compound	symmetry	theory	result	experiment
BiReO₄(OH)₂	P1, No. 1	r²SCAN	energy above the convex hull 32 meV atom⁻¹; cohesive energy 4.56 eV per atom; crystallographic density D_x 6.97 g/cm^3; E_form (SOC) -1.343 eV per atom	-
beta-NiUO₄	-	r2SCAN+U	energy above the convex hull 10 meV atom⁻¹; crystallographic density D_x 8.24 g/cm^3	-
K₂Ag₂PbF₆	C2/m, No. 12	r²SCAN	energy above the convex hull 86 meV atom⁻¹; cohesive energy 3.53 eV per atom; crystallographic density D_x 5.02 g/cm^3; E_form (SOC) -2.085 eV per atom	-
C14H15N3O4	P-1	r2SCAN+rVV10	energy above the convex hull 230 meV atom⁻¹; cohesive energy 4.92 eV per atom; crystallographic density D_x 1.51 g/cm^3	-
In₂CrSbO₈	Cmmm, No. 65	r2SCAN+U	energy above the convex hull 103 meV atom⁻¹; crystallographic density D_x 6.30 g/cm^3; E_form (SOC) -1.728 eV per atom	-
Ra₂La₂Cu₂Ti₂O₁₁	P4/mmm, No. 123	r2SCAN+U	energy above the convex hull 0.0 meV atom⁻¹; crystallographic density D_x 7.41 g/cm^3; E_form (SOC) -2.939 eV per atom	-
Sr2InIrO6	P21/c	r²SCAN	energy above the convex hull 4 meV atom⁻¹; cohesive energy 5.09 eV per atom; crystallographic density D_x 7.31 g/cm^3; E_form (SOC) -2.092 eV per atom	-
AgCu₂MgO₂(SeO₄)₂	P1, No. 1	r²SCAN	energy above the convex hull 108 meV atom⁻¹; cohesive energy 3.74 eV per atom; crystallographic density D_x 4.49 g/cm^3	-
K₃Gd(BO₃)₂	Pnnm, No. 58	r²SCAN	energy above the convex hull 0.0 meV atom⁻¹; cohesive energy 5.67 eV per atom; crystallographic density D_x 3.61 g/cm^3	-
calcium metaphosphate	C2/c, No. 15	r²SCAN	energy above the convex hull 15 meV atom⁻¹; cohesive energy 5.58 eV per atom; crystallographic density D_x 2.71 g/cm^3	CaP2O6 (tetragonal): density = 2.82 g/cm³
Mn2VO9	P21	r2SCAN+U+rVV10	energy above the convex hull 409 meV atom⁻¹; crystallographic density D_x 3.11 g/cm^3	-
Fr3ScS3	C2/m	r2SCAN+rVV10	energy above the convex hull 0.0 meV atom⁻¹; crystallographic density D_x 4.99 g/cm^3; E_form (SOC) -1.670 eV per atom	-
Rb₂NaTl₃Br₆	C2/m, No. 12	r2SCAN+rVV10	energy above the convex hull 34 meV atom⁻¹; cohesive energy 2.97 eV per atom; crystallographic density D_x 5.02 g/cm^3; E_form (SOC) -1.361 eV per atom	-
ThMoTe2O9	C2/c	r²SCAN	energy above the convex hull 0.0 meV atom⁻¹; cohesive energy 5.34 eV per atom; crystallographic density D_x 6.19 g/cm^3; E_form (SOC) -2.126 eV per atom	-
RaAs	P-62m, No. 189	r2SCAN+rVV10	energy above the convex hull 14 meV atom⁻¹; cohesive energy 3.51 eV per atom; crystallographic density D_x 6.44 g/cm^3; E_form (SOC) -1.142 eV per atom	-
PZT 80/20	P1, No. 1	r²SCAN	energy above the convex hull 35 meV atom⁻¹; cohesive energy 6.03 eV per atom; crystallographic density D_x 7.93 g/cm^3; E_form (SOC) -2.606 eV per atom	-